1. In5Sn2 in C2/m, +1.5% uniaxial strain along [100], other dimensions held: SG4 computed VBM–CBM gap 0.00 eV
2. tetragonal In1 Ir2 Sc1 in P4/mmm, #123: PBEsol + spin-orbit coupling energy of the highest-frequency phonon mode 36 meV
3. triclinic Gd2 Mo1 O12 Se3 in P-1, #2: DFT-r2SCAN EFG Vzz (Mo) 10.0 ×10²¹ V/m², electric field gradient asymmetry η at the molybdenum nucleus 0.74, Mo quadrupolar coupling magnitude 5.33 MHz, highest zero-field quadrupole resonance frequency of the Mo nuclei 1.47 MHz
4. tetragonal Ge1 Li2 S4 Sr1 in I-42m, #121, strontium on the lithium site: DD-RSH-CAM transition level ε(−/+) measured from the VBM 3.67 eV, transition level ε(−/+) measured down from the CBM 0.46 eV
5. tetragonal O4 Sn1 Ti1 in I41md, #109, aluminum-on-tin substitution: r2SCAN with HSE06 band edges number of singly occupied orbitals in the +1 charge state 0.00, number of singly occupied orbitals in the 0 charge state 1, number of singly occupied orbitals in the -1 charge state 0.00
6. trigonal C1 In2 V2 in P-3m1, #164: DFT-r2SCAN magnetic moment 0.00 μB per atom
7. tetragonal Ag2 Be1 Se4 Si1 in I-4, #82: a photodiode's simulation (drift-diffusion, with HSE06's gap and carriers and r2SCAN's spectrum) (remark: for evenly absorbed light, since the calculation absorbs none) photodetector bandwidth 12.58 GHz, photodiode saturation current density 4471.7 A/cm²
8. monoclinic Li4 Mn3 Ni1 O16 P4 in Pm, #6: r2SCAN+U me* 9.20 m₀